{"compound": "cubic Rh-Pd-Ni-Al compound RhPdNiAl", "space_group": "F-43m", "method": "PBEsol+SOC", "remark": "other calculations of this phase find no net moment", "magnetic moment [μB per formula unit]": 0.75}
{"compound": "triclinic scandium hafnium oxide Sc2Hf5O13", "space_group": "P1", "method": "r2SCAN meta-GGA", "magnetic moment [μB per formula unit]": 0.00}
{"compound": "monoclinic magnesium manganese nitride MgMn2N2", "space_group": "C2/m", "method": "r2SCAN meta-GGA", "magnetic moment [μB per formula unit]": 0.00}
{"compound": "monoclinic Cs12SrHg11Sb12Se36", "space_group": "Cm", "method": "HSEsol", "magnetic moment [μB per formula unit]": 0.00}
{"compound": "hexagonal cesium cobalt oxide CsCo4O8", "space_group": "P63/mmc", "method": "r2SCAN meta-GGA", "remark": "the magnetic order is undecided", "magnetic moment [μB per formula unit]": 1.00}
{"compound": "orthorhombic vanadium iron carbide VFe2C", "space_group": "Pna21", "method": "DFT (PBEsol)", "remark": "another spin order may be lower", "magnetic moment [μB per formula unit]": 1.11}
{"compound": "spessartine garnet Mn3Al2Si3O12", "method": "r²SCAN+U", "magnetic moment [μB per formula unit]": 0.00}
{"compound": "cubic Gd-Ni-In compound GdNi4In", "space_group": "F-43m", "method": "DFT (PBEsol)", "magnetic moment [μB per formula unit]": 6.97}
{"compound": "Co2PtCu", "space_group": "P4/nmm", "method": "r2SCAN meta-GGA", "remark": "the magnetic order is undecided", "magnetic moment [μB per formula unit]": 4.23}
{"compound": "monoclinic rubidium scandium titanium telluride Rb3Sc2TiTe6", "space_group": "C2/m", "method": "r²SCAN+rVV10", "magnetic moment [μB per formula unit]": 0.00}
{"compound": "hexagonal Ce-Pd-In compound CePd2In", "space_group": "P63/mmc", "method": "r2SCAN meta-GGA", "magnetic moment [μB per formula unit]": 0.00}
{"compound": "SrCa3Ti3VN8", "space_group": "Pmm2", "method": "r2SCAN meta-GGA", "magnetic moment [μB per formula unit]": 0.00}
{"compound": "β-MnO2", "space_group": "P42/mnm", "method": "r²SCAN+rVV10", "magnetic moment [μB per formula unit]": 0.00}
{"compound": "cubic Zr-Ti-Ag-Zn compound ZrTiAgZn", "space_group": "F-43m", "method": "r2SCAN meta-GGA", "magnetic moment [μB per formula unit]": 0.00}
{"compound": "tetragonal barium ruthenium oxide Ba2RuO5", "space_group": "I4mm", "method": "r2SCAN meta-GGA", "magnetic moment [μB per formula unit]": 0.00}
{"compound": "cubic thallium chromium oxide Tl3CrO3", "space_group": "I-43m", "method": "r2SCAN meta-GGA", "magnetic moment [μB per formula unit]": 0.00}
{"compound": "orthorhombic lithium calcium ruthenium phosphide LiCaRu4P4", "space_group": "Cmmm", "method": "r2SCAN meta-GGA", "magnetic moment [μB per formula unit]": 0.00}
{"compound": "orthorhombic Ta2MoTcNi2B4", "space_group": "Pmm2", "method": "r2SCAN meta-GGA", "magnetic moment [μB per formula unit]": 0.00}
{"compound": "cubic ZrOTe", "space_group": "P213", "method": "r²SCAN+rVV10", "magnetic moment [μB per formula unit]": 0.00}
{"compound": "rhombohedral Ti-Ir-Co compound Ti2IrCo", "space_group": "R-3m", "method": "BLYP", "magnetic moment [μB per formula unit]": 0.00}
{"compound": "rhombohedral zirconium molybdenum chromium carbide Zr2Mo2CrC5", "space_group": "R3m", "method": "HSE06 hybrid DFT", "remark": "another spin order may be lower", "magnetic moment [μB per formula unit]": 2.01}
{"compound": "tetragonal Mn-Pt-Pd compound Mn2PtPd5", "space_group": "P4/mmm", "method": "DFT (PBEsol)", "remark": "another spin order may be lower", "magnetic moment [μB per formula unit]": 8.51}
{"compound": "monoclinic BaIrPtS2O4", "space_group": "C2", "method": "DFT (PBEsol)", "remark": "another spin order may be lower", "magnetic moment [μB per formula unit]": 1.24}
{"compound": "monoclinic double perovskite Sr2InNbO6", "method": "r²SCANh", "magnetic moment [μB per formula unit]": 0.00}
{"compound": "triclinic copper scandium titanium sulfide CuScTi2S6", "space_group": "P1", "method": "r2SCAN meta-GGA", "magnetic moment [μB per formula unit]": 0.00}
{"compound": "trigonal As2Te", "space_group": "P-3m1", "method": "rev-vdW-DF2", "magnetic moment [μB per formula unit]": 0.00}
{"compound": "orthorhombic sodium barium iron hydride NaBaFeH7", "space_group": "Pmn21", "method": "r2SCAN meta-GGA", "magnetic moment [μB per formula unit]": 0.00}
{"compound": "orthorhombic cobalt boride Co3B", "space_group": "Cmcm", "method": "r2SCAN meta-GGA", "magnetic moment [μB per formula unit]": 4.30}
{"compound": "rhombohedral dysprosium indium selenide DyInSe2", "space_group": "R-3m", "method": "MS0", "remark": "another spin order may be lower", "magnetic moment [μB per formula unit]": 4.67}
{"compound": "tetragonal NbFeBC", "space_group": "P4/nmm", "method": "DFT (PBEsol)", "remark": "another spin order may be lower", "magnetic moment [μB per formula unit]": 1.53}
{"compound": "tetragonal lanthanum telluride LaTe2", "space_group": "P4/nmm", "method": "r2SCAN meta-GGA", "magnetic moment [μB per formula unit]": 0.00}
{"compound": "tetragonal Zn-Ni-Pd compound ZnNiPd6", "space_group": "P4/mmm", "method": "r2SCAN meta-GGA", "magnetic moment [μB per formula unit]": 2.31}